Compound, Space group, Case, Method, Result, observed
RbHg₂MnCl₈, P1̄, -, r2SCAN+U+rVV10, Néel temperature T_N 1.5 K; mean-field estimate of the ordering temperature 2.0 K; Weiss temperature -1.3 K; width of the magnon spectrum 0.32 meV, -
zinc-blende ZnSe, F-43m, -, HSEsol, calculated E_g^dir 2.283 eV, band gap = 2.7 eV (bulk)
Zn₃InSnSe₂, R3̄m, on the lattice of Ni3InSnSe2, DFT (PBEsol), mean nearest-neighbour (NN) spacing 2.579 Å; average Zn-site bond length (2 nearest neighbors) 2.524 Å, -
NdAlBi2, P21/c, -, r2SCAN+rVV10, formation energy from the elements -0.6 eV/atom, -
Tl2CdBr3F, Immm, -, r2SCAN+rVV10, formation energy from the elements -1.3 eV/atom, -
Pd6InAl, P4/mmm, -, r2SCAN meta-GGA, D(E_F) 0.74 per eV per atom, -
Cu2CdGeSe4, Pmn21, at 300 K, r2SCAN meta-GGA, cutoff frequency for 50% of the phonon heat transport in 100 nm grains 35 cm^-1; cutoff frequency for 90% of the phonon heat transport in 100 nm grains 94 cm^-1, -
orthorhombic CaNbO₃, -, at 600 K, r2SCAN meta-GGA, median mean free path (MFP) of heat-conducting phonons 8.8 nm; median group velocity of heat-carrying phonons 3.5 km/s; median lifetime of heat-carrying phonons 2.4 ps, -
Na₃Li₂I₃Br₂, I4/mmm, -, r2SCAN+rVV10 shifted to the HSE06 gap, index of refraction at 589 nm for light polarized perpendicular to the c-axis 1.84; refractive index at 589 nm for light polarized along c 1.83, -
LaFeC₂, Cc, -, r2SCAN meta-GGA, elastic shear modulus 82.9 GPa; Young's modulus of elasticity 207 GPa; ν 0.25; theoretical density 6.50 g cm⁻³; bulk modulus (K) 136 GPa; universal anisotropy factor A_U 0.16, -
TbFe₂SiC, Cmcm, -, r2SCAN meta-GGA, theoretical density 7.58 g cm⁻³; ΔE vs. competing phases -16 meV atom⁻¹; density of states at the Fermi energy 0.35 per eV per atom, -
CsBaCuF₆, C2/m, -, r2SCAN meta-GGA, formation energy relative to the convex hull 49 meV atom⁻¹; cohesive energy (E_coh) 4.16 eV/atom; theoretical density 4.39 g cm⁻³, -